Computed values

compound & space group & case & theory & remark & E(-3/-4) - E$_{VBM}$ [eV] \\
\hline
HfO$_{2}$ & Pca2$_{1}$, No. 29 & Mg–Si complex (Mg$_{Hf}$–Si$_{Hf}$) & PBE0 & some electrons of Mg_Hf–Si_Hf(-4) may be the host's own; Mg_Hf–Si_Hf(-4) may not be converged & 5.90 \\